When monoclinic YI2Cl [C2/m] is calculated with r2SCAN+rVV10, the m_e* (14° from [100]) is 1.1 m_e, the effective mass of electrons along the crystallographic b axis is 1.6 m_e and the m_e* at 14° from the ab-plane normal is 2.5 m_e.